First-principles data

[rev-vdW-DF2] rhombohedral CO3Pb (R32, #155): volume of the conventional unit cell (hexagonal axes) = 225.9 Å³, number of formula units Z = 3, volume per atom = 15.06 Å³
[r2SCAN+rVV10] RbCu2TaTe4 (Ama2): cell volume (Z = 4) = 987.2 Å³
[DFT (r2SCAN)] orthorhombic B6Ta3V2 (Cmmm, #65): volume of the conventional unit cell (Z = 2) = 217.4 Å³
[r2SCAN+rVV10] monoclinic O3Sc2 (C2/m, #12): volume of the conventional unit cell (20 atoms) = 238.4 Å³